Calculated properties

triclinic C₁₃H₁₂N₂O (P-1)
functional: r2SCAN+rVV10
hole mass (at 7° from a): 12 m_e
hole mass (at 3° from c): 28 m_e
hole mass (at 4° from the normal to the ac plane): 37 m_e

tetragonal Ca₂Au₃AlGe₄ (P-4m2)
functional: r2SCAN
colour CIELAB (L*): 75
colour CIELAB (a*): 3
colour CIELAB (b*): -1
colour CIELAB (C*): 3

cubic silver(I) chromate (Fd-3m)
functional: r2SCAN
highest phonon frequency: 902 cm-1
highest longitudinal phonon frequency at gamma: 902 cm-1
mean phonon frequency: 310 cm-1
Debye temperature of the mean phonon frequency: 594 K
widest phonon gap: 419 cm-1
zero point energy: 57.6 meV/atom

orthorhombic Sr₃Rh₂Ga (Pnma)
functional: r2SCAN
electrons per atom (filled shells, Rh 4d): 8.9
band centre from the Fermi level (filled shells, Rh 4d): -1.74 eV
electrons per atom (filled shells, Ga 4s): 1.5
band centre from the Fermi level (filled shells, Ga 4s): -6.62 eV
electrons per atom (filled shells, Ga 4p): 2.3
band centre from the Fermi level (filled shells, Ga 4p): -2.53 eV

film of Pd₃S(111) on cubic CdS(100)
functional: r2SCAN+rVV10
shortest distance across: 2.32 Å
interface dipole: 0.09 eV

Ti3InC2 (P63/mmc)
functional: r2SCAN
share of the positive part of the expansion at 300 K that modes with a negative Grüneisen parameter cancel, by r2SCAN: 0.00 %
mean linear thermal expansion at 300 K in the full quasi-harmonic approximation by r2SCAN: 7.2 10⁻⁶/K

orthorhombic RbCuPaS₃ (Cmcm)
functional: r2SCAN+rVV10
sizes of spin moments (with spin-orbit coupling, Pa): 0.83 μB

orthorhombic Sr₄NiPtCu₂P₄ (Imm2), -2% biaxial strain in the (001) plane
functional: r2SCAN
lowest optical phonon at the zone centre (negative if imaginary): 81.85 cm⁻¹

K2Fe8O13 (R-3m)
functional: r2SCAN+U
volume: 12.7 Å³ per atom

rhombohedral MgMnGa₂O₆ (R3)
functional: r2SCAN+U
elastic constant (C11): 368 GPa
elastic constant (C12): 154 GPa
elastic constant (C13): 119 GPa
elastic constant (C33): 338 GPa
elastic constant (C44): 97.3 GPa
elastic constant (C14): 14.5 GPa

tetragonal NaAlGe₂P₄ (I-4)
functional: r2SCAN
net moment: 0.00 μB per atom

a-ZnO-Ga₂O₃ (molar ratio 87.6:12.4)
functional: r2SCAN+rVV10
remark: a learned potential made the glass; this method failed its lab check; its conductivities tend to be low
Allen-Feldman thermal conductivity (600 K): 0.836 W/(m K)